Calculated properties

| Compound | Space group | System | Method | Remark | Result |
|---|---|---|---|---|---|
| Sr2Pt3AuGa4 | P-4m2 | +2% biaxial strain in the (001) plane, other dimensions held | LAK | - | D(E) averaged from about 0.2 eV below to about 0.2 eV above EF 0.459 states/eV per atom |
| intermetallic TaFe4Pd | F-43m | - | HISS | - | D(E) averaged from about 0.2 eV below to about 0.2 eV above EF 0.484 states/eV per atom; DOS spin polarization near EF -4.87 %; maximum site-projected spin moment 3.075 Bohr magnetons |
| Ni2GeSi | Pmc2_1 | - | LDA | - | D(E) averaged from about 0.2 eV below to about 0.2 eV above EF 0.249 states/eV per atom |
| GdPd2Al3 | P6/mmm | - | HSE06 | - | D(E) averaged from about 0.2 eV below to about 0.2 eV above EF 0.368 states/eV per atom; DOS spin polarization near EF -1.39 %; maximum site-projected spin moment 7.131 Bohr magnetons |
| intermetallic CaPtPdGa2 | P4/nmm | - | LDA | - | D(E) averaged from about 0.2 eV below to about 0.2 eV above EF 0.463 states/eV per atom |
| intermetallic Ti2FeCo | P4/mmm | - | LDA | - | D(E) averaged from about 0.2 eV below to about 0.2 eV above EF 0.995 states/eV per atom; average Fermi velocity 2.635 10⁵ m/s; maximum site-projected spin moment 0.000 Bohr magnetons |
| intermetallic Lu4Au3Li | P4/mmm | - | HSE06 | - | D(E) averaged from about 0.2 eV below to about 0.2 eV above EF 0.453 states/eV per atom; G_VRH 34.04 GPa; polycrystalline Young's modulus (Hill) 86.36 GPa; elastic constant C11 104.5 GPa; elastic constant C12 50.35 GPa; elastic constant C13 41.15 GPa |
| intermetallic CoNi2Al | P4/mmm | - | MS-B86bl | - | D(E) averaged from about 0.2 eV below to about 0.2 eV above EF 0.549 states/eV per atom; average Fermi velocity 2.970 10⁵ m/s; DOS spin polarization near EF -63.08 %; maximum site-projected spin moment 1.662 Bohr magnetons |
| magnesium gold antimonide (Mg2Au3Sb) | P-3m1 | - | optPBE-vdW | - | D(E) averaged from about 0.2 eV below to about 0.2 eV above EF 0.299 states/eV per atom |
| CaPdAlSi2 | I-4m2 | +3.6% biaxial strain in the (100) plane | PBEsol | - | D(E) averaged from about 0.2 eV below to about 0.2 eV above EF 0.220 states/eV per atom; strain energy Es 26.43 meV/atom; average of the two in-plane principal stresses (tension taken as positive) 6.618 GPa |
| TaIr2Co | Amm2 | - | PBEsol | - | D(E) averaged from about 0.2 eV below to about 0.2 eV above EF 0.571 states/eV per atom; G_VRH 174.9 GPa; polycrystalline Young's modulus (Hill) 445.0 GPa; Voigt-Reuss-Hill Poisson ratio ν_VRH 0.272; speed of sound (longitudinal, polycrystalline) 5.452 km/s; speed of sound (shear waves, polycrystal) 3.050 km/s |
| chromium boride (Cr3B4) | Immm | at a pressure of 12 GPa | r2SCAN | - | D(E) averaged from about 0.2 eV below to about 0.2 eV above EF 0.567 states/eV per atom |
| Hf2ZrTiN4 | Pmm2 | - | mBEEF | - | D(E) averaged from about 0.2 eV below to about 0.2 eV above EF 0.343 states/eV per atom |
| intermetallic TaNb5In2 | I4/mmm | - | WC | - | D(E) averaged from about 0.2 eV below to about 0.2 eV above EF 0.595 states/eV per atom |
| ZrMoCN | P4mm | - | LDA | - | D(E) averaged from about 0.2 eV below to about 0.2 eV above EF 0.564 states/eV per atom |
| MnCaPH | P6_3mc | - | r2SCAN | not the ground state; doubtful: it relaxed to a cell whose proportions differ from the given one's by over 8% | D(E) averaged from about 0.2 eV below to about 0.2 eV above EF 0.210 states/eV per atom; DOS spin polarization near EF -80.00 %; maximum site-projected spin moment 4.275 Bohr magnetons |
| intermetallic RhRu5 | Cmmm | - | HSE06 | - | D(E) averaged from about 0.2 eV below to about 0.2 eV above EF 0.761 states/eV per atom; G_VRH 233.3 GPa; polycrystalline Young's modulus (Hill) 572.1 GPa; Voigt-Reuss-Hill Poisson ratio ν_VRH 0.226; speed of sound (longitudinal, polycrystalline) 7.213 km/s; speed of sound (shear waves, polycrystal) 4.290 km/s |
| intermetallic TiTaMoRh (110) surface | F-43m | 6.6 Å thin film | PBEsol | - | D(E) averaged from about 0.2 eV below to about 0.2 eV above EF 0.931 states/eV per atom |
| scandium silicide (Sc2Si) | P4/nmm | - | BEEF-vdW | - | D(E) averaged from about 0.2 eV below to about 0.2 eV above EF 0.807 states/eV per atom |
| intermetallic CoCuIn | I4mm | at a pressure of 8 GPa | PBEsol+SOC | - | D(E) averaged from about 0.2 eV below to about 0.2 eV above EF 0.638 states/eV per atom |
| intermetallic Nb6PdGa | Pm-3 | - | r2SCAN | - | D(E) averaged from about 0.2 eV below to about 0.2 eV above EF 1.463 states/eV per atom |
| intermetallic Mo3Al2 | P4/mbm | - | HSE06 | - | D(E) averaged from about 0.2 eV below to about 0.2 eV above EF 0.519 states/eV per atom |
| Al5P4As | R-3m | - | r2SCAN+SOC | - | D(E) averaged from about 0.2 eV below to about 0.2 eV above EF 0.258 states/eV per atom |
| holmium silver telluride (HoAgTe2) | P-42_1m | - | PBEsol | - | D(E) averaged from about 0.2 eV below to about 0.2 eV above EF 1.237 states/eV per atom; DOS spin polarization near EF -84.44 %; maximum site-projected spin moment 3.668 Bohr magnetons |
| Y3PSb2 | P-3m1 | (0001)-plane biaxial strain: +0.75% | LAK | - | D(E) averaged from about 0.2 eV below to about 0.2 eV above EF 0.120 states/eV per atom |
| Na4Si3Ge | Pmm2 | (010)-plane biaxial strain: +1% | PBEsol | - | D(E) averaged from about 0.2 eV below to about 0.2 eV above EF 0.270 states/eV per atom; strain energy Es 1.268 meV/atom; average of the two in-plane principal stresses (tension taken as positive) 0.803 GPa |
| intermetallic HfFe4Pt | F-43m | uudd state | LDA | - | D(E) averaged from about 0.2 eV below to about 0.2 eV above EF 1.862 states/eV per atom; maximum site-projected spin moment 1.380 Bohr magnetons; energy difference E − E(ferromagnetic start) 163.5 meV per Fe atom |
| A15 vanadium-gallium | - | (001)-plane biaxial strain: -1.5% | r2SCAN | - | D(E) averaged from about 0.2 eV below to about 0.2 eV above EF 1.570 states/eV per atom; strain energy Es 2.027 meV/atom; average of the two in-plane principal stresses (tension taken as positive) -2.938 GPa |
| AlGaNAs | R3m | - | HISS | - | D(E) averaged from about 0.2 eV below to about 0.2 eV above EF 0.059 states/eV per atom |
| W5TaNi2 | P-4m2 | - | r2SCAN | - | D(E) averaged from about 0.2 eV below to about 0.2 eV above EF 1.127 states/eV per atom |
| TaRh2 | Cmcm | (001) surface, 9.7 Å film | HISS | - | D(E) averaged from about 0.2 eV below to about 0.2 eV above EF 0.427 states/eV per atom |
| intermetallic FeCo4Sn5 | P4/mmm | - | MGGAC | - | D(E) averaged from about 0.2 eV below to about 0.2 eV above EF 0.291 states/eV per atom; DOS spin polarization near EF -7.04 %; maximum site-projected spin moment 1.339 Bohr magnetons |